Computed values

Calculations on CrIr2Ni [Pmmm, #47] with r²SCAN yield a ħω_p of 5.03 eV, a r.m.s. Fermi speed of 3.38 ×10⁵ m/s, an electrical resistivity times electron MFP of 7.18 ×10⁻¹⁶ Ω m², a minimum plasma frequency of 4.30 eV, a largest principal plasma frequency of 5.67 eV and a product of resistivity and electron mean free path along the most favourable axis of 5.93 ×10⁻¹⁶ Ω m². With r²SCAN, we obtain for YMg5Ag6 [P2/m] a minimum Mg–Ag interatomic distance of 2.80 angstrom and a minimum Y–Ag interatomic distance of 2.98 angstrom. Calculations on C4CsCu2K [P4/mmm, #123] with r²SCAN yield a median optical transition energy of 4.475 eV. With r2SCAN+rVV10, we obtain for CuNb2Se4 [P3m1, #156] an energy cost of exfoliation per unit area (ΔE_exf) of 25.0 meV/Å², an E_exf of 38 meV atom⁻¹, an exfoliation energy E_exf referenced to a more stable stacking sequence of 26.7 meV/Å², a density of states D(EF) of the free-standing layer of 0.42 per eV per atom and a vacuum potential jump across the isolated layer of 0.12 eV. With r2SCAN+rVV10 shifted to the HSE06 gap, we obtain for ClI [P2_1/c, #14] a refractive index n along [010] at λ = 589 nm of 2.19, a real part of the refractive index at 589 nm with the electric field 15° off the a axis of 2.51 and a refractive index n for 589 nm light polarised at 12° to the c axis of 2.96. With r²SCAN, we obtain for GaRhSr4 [C2/c, #15] a heat of formation of -0.26 eV per atom. Calculations on Co(Ge) in chalcopyrite BeGeP2 (at the chemical potential limit most favorable to the defect) with r2SCAN with HSE06 band edges yield an energy of defect formation with the Fermi level at the gap centre of 1.84 eV. With PET-OMat-S (machine-learned potential), we obtain for GaMn4N2Zn [P-6m2, #187] a volume per atom of 11.0 Å^3/atom. With SCAN, we obtain for CaCoNiSi2 [Imma, #74] (remark: doubtful: it includes the strain energy of another functional's geometry) a ΔE vs. I-4m2 order of -12.16 meV atom⁻¹. With MS-B86bl, we obtain for Nb5Ta2 [I4/mmm, #139] a density of electronic states g(E) within roughly 0.2 eV on either side of the Fermi level of 1.453 states/eV per atom. With HSE06, we obtain for C13H10Cl2O3S [P-1, #2] a calculated bandgap energy of 4.68 eV. In experiments on SrSnO3 (Pnma), the density is 6.56 g/cm³ (orthorhombic, powder, X-ray density). Calculations on orthorhombic SrSnO3 [Pnma] with r²SCAN yield a ΔE_hull of 0.0 meV atom⁻¹, an E_coh of 5.20 eV per atom, a crystallographic density Dx of 6.37 g/cm^3 and a heat of formation with spin-orbit effects included of -2.477 eV per atom. Calculations on Mn4O12P3 [P-1, #2] with r2SCAN+U shifted to the HSE06 gap yield a refractive index n for 589 nm light polarised at 12° to the c axis of 1.84, a refractive index n at 44° from [010] (λ = 589 nm) of 1.73 and a real part of the refractive index at 589 nm with the electric field 45° off the a axis of 2.43. With r2SCAN+rVV10 with HSE06 band edges, we obtain for Bi(N) in BiCa2NSr [P4/mmm, #123] (at the chemical potential limit most favorable to the defect) a charge-state +1 formation energy (EF at the VB maximum) of 4.42 eV and a charge-state 0 formation energy (EF at the VB maximum) of 4.59 eV. Calculations on Pnma Ni2Si(001) on Cmc21 Al4CO4(110) with r2SCAN+rVV10 yield a shortest nearest-neighbour distance across the interface of 1.75 angstrom and an interface dipole potential of 0.30 eV. With r²SCAN, we obtain for B4Hf3 [Immm, #71] (remark: metallic, and in good metals electrons carry most of the heat) a carrier thermal conductivity at 300 K according to the Wiedemann–Franz law of 52 W/(m K), a Pugh ratio (K/G) of 1.09, a longitudinal sound velocity vL of 6.46 km s⁻¹, a transverse sound velocity of 4.15 km s⁻¹, an average sound speed v_avg of 4.55 km s⁻¹, a TD of 599 K and a minimum lattice contribution to the thermal conductivity of 1.6 W/(m K). Calculations on CrRuP [Pnma] with r²SCAN yield a shear modulus of elasticity of 111 GPa and an elastic modulus of 279 GPa. Calculations on Fe7Mn6 [R-3m, #166] with r²SCAN yield a fractional change in magnetic moment per fractional change in volume of 0.79 and a bulk modulus of 116 GPa. With HSE06, we obtain for Mn5O16Ti3 [Cm, #8] a largest magnitude of the magnetisation integrated over one Mn-centred atomic sphere of 2.68 μB and a largest magnitude of the magnetisation integrated over one O-centred atomic sphere of 0.11 μB. Calculations on CaGa2WTe6 [P1] with r²SCAN yield a heat of formation of -0.53 eV per atom. With r2SCAN+rVV10, we obtain for R-3m CdCl2(0001) on R-3m Sr3V2O8(0001) a work of separation per unit area of 0.253 J/m², a shortest nearest-neighbour distance across the interface of 3.15 angstrom and an interface dipole potential of 0.105 eV. With r2SCAN+U, we obtain for K3FeV2O8 [P-3m1] an average Bader charge of K of 0.86 e, an average Bader charge of Fe of 2.02 e, an average Bader charge of V of 2.24 e and an average Bader charge of O of -1.14 e. Calculations on GaMoO6Pa [P4_2nm, #102] with r²SCAN yield a mn* parallel to the (001) plane of 11 m0 and an effective mass of electrons along the crystallographic c axis of 15 m0. Calculations on Au8Cu2Zn [C2/m, #12] with r²SCAN yield a Cu 3d projected DOS at the Fermi level (states/eV per Cu atom) of 0.13, an Au 5d projected DOS at the Fermi level (states/eV per Au atom) of 0.085 and a Zn 3d projected DOS at the Fermi level (states/eV per Zn atom) of 0.006.